DFT results

formula  symmetry  theory  result
LaCoZn2  Cmcm  r²SCAN  ⟨q<sub>Bader</sub>⟩(La) 1.27 e; ⟨q<sub>Bader</sub>⟩(Co) -0.57 e; ⟨q<sub>Bader</sub>⟩(Zn) -0.35 e
LaCu3  Pmmn  r²SCAN  ⟨q<sub>Bader</sub>⟩(La) 1.39 e; ⟨q<sub>Bader</sub>⟩(Cu) -0.46 e
EuICl  Pnma  r²SCAN+rVV10  ⟨q<sub>Bader</sub>⟩(Eu) 1.54 e; ⟨q<sub>Bader</sub>⟩(I) -0.72 e; ⟨q<sub>Bader</sub>⟩(Cl) -0.82 e
OsLaSr<sub>2</sub>O<sub>6</sub>  #14  r²SCAN  ⟨q<sub>Bader</sub>⟩(Sr) 1.62 e; ⟨q<sub>Bader</sub>⟩(La) 2.08 e; ⟨q<sub>Bader</sub>⟩(Os) 2.35 e; ⟨q<sub>Bader</sub>⟩(O) -1.28 e